At the r2SCAN level, chalcopyrite GaAs0.5P0.5 (remark: signs depend on the cell's orientation) shows a d14 (SHG) of -63.1 pm/V.
According to r2SCAN, BaPd(IO3)4 [P1] (remark: signs depend on the cell's orientation) has a d33 (SHG) of -13.1 pm/V, a d23 (SHG) of 3.67 pm/V, a d32 (SHG) of -3.06 pm/V, a d13 (SHG) of 2.60 pm/V, a d11 (SHG) of 2.21 pm/V and a d12 (SHG) of 1.02 pm/V.
At the r2SCAN level, SrLa2F8 [Cm] (remark: signs depend on the cell's orientation) shows a d33 (SHG) of 0.14 pm/V, a d13 (SHG) of -0.09 pm/V, a d32 (SHG) of 0.08 pm/V, a d31 (SHG) of -0.03 pm/V, a d11 (SHG) of 0.03 pm/V and a d12 (SHG) of -0.01 pm/V.
According to r2SCAN, RbGe3NbO9 [P-6c2] (remark: signs depend on the cell's orientation) has a d22 (SHG) of 0.16 pm/V.
At the r2SCAN level, BeZnGe2As4 [I-4] (remark: signs depend on the cell's orientation) shows a d14 (SHG) of 103 pm/V and a d31 (SHG) of -13.5 pm/V.
According to r2SCAN, Bi3SbS6 [Cmc21] (remark: signs depend on the cell's orientation) has a d31 (SHG) of 60.1 pm/V, a d33 (SHG) of -31.7 pm/V and a d32 (SHG) of 20.9 pm/V.
According to r2SCAN, zinc(II) sulfide [P3m1] (remark: signs depend on the cell's orientation) has a d33 (SHG) of 11.5 pm/V, a d31 (SHG) of -5.44 pm/V and a d22 (SHG) of -4.88 pm/V.
According to r2SCAN, La4Cu4O4Se3S [P4mm] (remark: signs depend on the cell's orientation) has a d31 (SHG) of 0.57 pm/V and a d33 (SHG) of 0.52 pm/V.
According to r2SCAN, magnesium germanium nitride [I-42d] (remark: signs depend on the cell's orientation) has a d14 (SHG) of 3.92 pm/V.
According to r2SCAN, BaAg2SiSeS3 [P1] (remark: signs depend on the cell's orientation) has a d11 (SHG) of 9.67 pm/V, a d22 (SHG) of 6.35 pm/V, a d23 (SHG) of -5.94 pm/V, a d13 (SHG) of -3.17 pm/V, a d12 (SHG) of -3.05 pm/V and a d31 (SHG) of 2.62 pm/V.
At the r2SCAN level, lithium fluorosilicate [P321] (remark: signs depend on the cell's orientation) shows a d11 (SHG) of -0.01 pm/V.
At the r2SCAN level, phosphorus(V) oxide [Fdd2] (remark: signs depend on the cell's orientation) shows a d33 (SHG) of 0.42 pm/V, a d31 (SHG) of 0.39 pm/V and a d32 (SHG) of 0.32 pm/V.
According to r2SCAN, lanthanum pyrosilicate [P1] (remark: signs depend on the cell's orientation) has a d22 (SHG) of 0.74 pm/V, a d12 (SHG) of 0.66 pm/V, a d11 (SHG) of -0.53 pm/V, a d31 (SHG) of 0.46 pm/V, a d33 (SHG) of -0.36 pm/V and a d23 (SHG) of 0.29 pm/V.
At the r2SCAN level, Ag3HfF7 [Cm] (remark: signs depend on the cell's orientation) shows a d33 (SHG) of -2.52 pm/V, a d13 (SHG) of 0.92 pm/V, a d11 (SHG) of 0.59 pm/V, a d32 (SHG) of -0.55 pm/V, a d12 (SHG) of 0.17 pm/V and a d31 (SHG) of 0.06 pm/V.